When TbMg3 (Fm-3m) is calculated with PBEsol, quasi-harmonic to first order, the average linear thermal expansion coefficient at room temperature (PBEsol) is 18.4 ×10⁻⁶ K⁻¹, the average Grüneisen parameter at room temperature (PBEsol) is 1.39 and the PBEsol temperature derivative of pressure at constant volume at room temperature is 2.29 MPa/K. We ran PBEsol on W3Cu (Pm-3m) and found that its average DOS within approximately ±0.2 eV of the Fermi level is 0.533 states/eV per atom, its Fermi-surface average of vF is 6.306 10⁵ m/s, its orientationally averaged unscreened plasma frequency is 6.572 eV and its (ρλ)_avg over directions is 8.116 10⁻¹⁶ Ω m². We ran PBE on ScAuGe (P63mc) and found that its enthalpy of formation is -0.7 eV/atom. We ran r²SCAN on TiN (Fm-3m) (on the lattice of TiC) and found that its dimensionless electron–phonon coupling λel-ph is 0.986 and its electronic MFP λe (T = 300 K) is 2.536 nm.